Calculated properties

## KGd(CO3)F2 [Fddd]
DFT-HSE06 results
theoretical bandgap: 6.82 eV

## Zr-Ni-Sn compound Zr2Ni3Sn2 [R3m], 119Sn Mössbauer resonance
DFT-r2SCAN results
mean IS (vs. CaSnO3 or SnO2): 1.39 mm/s

## ZrSSe on PtTeS
r²SCAN+rVV10 with HSE06 band edges results
remark: this method failed a lab check: barrier for holes
valence band offset ΔEv (positive if lower in the top layer): -0.127 eV

## Ta-Au compound Ta3Au2 [I4/mmm]
SCAN results
remark: doubtful: it includes the strain energy of another functional's geometry
formation enthalpy: -0.24 eV/atom

## lithium protactinium sulfide Li3PaS4 [P2/c]
DFT-r2SCAN results
net magnetization: 0.00 μB/atom

## nickel palladium oxide NiPd4O5 [P42/m], temperature: 300
r²SCAN+U results
remark: without scattering by spins
lattice thermal conductivity along the most conductive direction at 300 K (BTE, r2SCAN+U): 50.19 W/mK
directionally averaged isotopically pure lattice thermal conductivity κ_lat at 300 K from the Boltzmann transport equation with r²SCAN+U: 48.24 W/mK
BTE-calculated LTC along the a axis at 300 K using r2SCAN+U: 41.27 W/mK
b-axis κL at 300 K from the phonon BTE with r2SCAN+U: 41.27 W/mK
r²SCAN+U Boltzmann transport lattice thermal conductivity κ_lat along [001] at 300 K: 50.19 W/mK

## CsK2SbO4 [I-42m], external pressure of 5 GPa
DFT-PBEsol results
lowest zone-center optical phonon frequency (negative if imaginary): 74.32 cm-1
average high-frequency dielectric constant: 3.056
mean long-wavelength refractive index: 1.748
optical anisotropy Δn (ne − no): -0.010

## barium stannate (100) (Pm-3m)/InGaSb2(001) (P-4m2) [zincblende (100)] interface
r²SCAN+rVV10 results
work of separation (WoS): 1.06 J/m2
minimum atom–atom distance between film and substrate: 1.96 Å

## CuAu-ordered GaSb0.5As0.5
DFT-HSE06 results
theoretical minimum direct band gap: 0.66 eV
theoretical E_gap with SO coupling: 0.45 eV
experiment: GaSb0.5As0.5 (alloy, F-43m): band gap 0.81 eV

## Cs2HgOH [P21/m]
r²SCAN+rVV10 results
luminous transmittance of a 10 nm thick film: 91 %
energy width ΔE of the hyperbolic window: 0.59 eV
mean ε2 over 800–2500 nm (interband only, no Drude term): 5.8

## potassium copper fluoride K6CuF12 [R-3]
DFT-r2SCAN results
first-neighbor distance r(Cu–F): 1.91 Å
dNN(F–F): 1.97 Å
first-neighbor distance r(K–F): 2.60 Å

## barium gold selenide Ba2AuSe [Cmcm]
DFT-PBEsol results
formation enthalpy: -1.33 eV/atom